Simulation summary

Co₃TlO₄ (space group I4/m, #87) | r2SCAN meta-GGA | magnetic moment per formula unit 0.00 μB
pyrite-type cobalt diselenide | vdW-DF-cx (remark: the magnetic order is undecided) | magnetic moment per formula unit 0.4 μB
SrNiIn₂O₅ (space group C2/m, #12) | r²SCAN+U | magnetic moment per formula unit 0.00 μB
KMnPdF₅ (space group Amm2, #38) | r²SCAN+U | magnetic moment per formula unit 0.00 μB
Sr₃Ir (space group Cmcm, #63) | r²SCAN+rVV10 | magnetic moment per formula unit 0.00 μB
Ag₂HgSnSe₄ (space group Pmn2₁, #31) | HSEsol | magnetic moment per formula unit 0.00 μB
VNbO₄ (space group C2/c, #15) | DFT (PBEsol) (remark: other calculations of this phase find no net moment) | magnetic moment per formula unit 1.99 μB
Y₆CrGe (space group P2₁/m, #11) | r2SCAN meta-GGA | magnetic moment per formula unit 1.87 μB
NiPbBi₂ (space group Pnma, #62) | DFT (PBEsol) | magnetic moment per formula unit 0.00 μB
NiRh₆Ir (space group P4/mmm, #123) | r2SCAN meta-GGA | magnetic moment per formula unit 0.00 μB
CuTe (space group F-43m) | DFT (PBE) | magnetic moment per formula unit 0.00 μB
Na2OsBr6 (space group P21/c) | r²SCAN+rVV10 | magnetic moment per formula unit 0.00 μB
Hg₃AsSeI (space group P3, #143) | r²SCAN+rVV10 | magnetic moment per formula unit 0.00 μB
Ba₃Fe₂O₆ (space group I4/mmm, #139) | r2SCAN meta-GGA | magnetic moment per formula unit 0.00 μB
magnesium metasilicate post-perovskite (space group Cmcm, #63) | r²SCAN+rVV10 | magnetic moment per formula unit 0.00 μB
SrPbO2 (space group C2/c) | r²SCAN0 | magnetic moment per formula unit 0.00 μB